compound  symmetry  functional  result
monoclinic Li2MnS3  C2/m, #12  r2SCAN shifted to the HSE06 gap  refractive index at 589 nm in a direction 43° from the a axis 3.02; nb(589 nm) 3.79; refractive index at 24° from [001] at a wavelength of 589 nm 3.75
orthorhombic LuCuB5O10  Ibam, #72  r2SCAN shifted to the HSE06 gap  real part of the refractive index for E ∥ a at 589 nm 1.62; nb(589 nm) 1.73; refractive index nc at 589 nm 1.72
Cs5AlH8  I-4  r2SCAN+rVV10 shifted to the HSE06 gap  refractive index for 589 nm light polarised normal to the c axis 1.71; refractive index nc at 589 nm 1.66
monoclinic Ba2BiPdO6  C2/m, #12  r2SCAN shifted to the HSE06 gap  nb(589 nm) 2.12; refractive index at 589 nm in a direction 12° from the a axis 2.14; refractive index at 32° from [001] at a wavelength of 589 nm 3.45
monoclinic C13H13NO3  P21, #4  r2SCAN+rVV10 shifted to the HSE06 gap  refractive index at 39° from [001] at a wavelength of 589 nm 1.60; refractive index at 589 nm in a direction 37° from the a axis 1.82; nb(589 nm) 1.86
monoclinic AsOCl  P21/c, #14  r2SCAN+rVV10 shifted to the HSE06 gap  refractive index at 589 nm in a direction 15° from the a axis 1.82; nb(589 nm) 1.89; refractive index at 14° from [001] at a wavelength of 589 nm 2.32
rhombohedral CsRb2Np3O12  R-3m, #166  r2SCAN shifted to the HSE06 gap + SOC  refractive index for 589 nm light polarised normal to the c axis 2.25; refractive index nc at 589 nm 1.99
orthorhombic Rb4Mg3H10  Cmce, #64  r2SCAN shifted to the HSE06 gap  real part of the refractive index for E ∥ a at 589 nm 1.74; nb(589 nm) 1.74; refractive index nc at 589 nm 1.75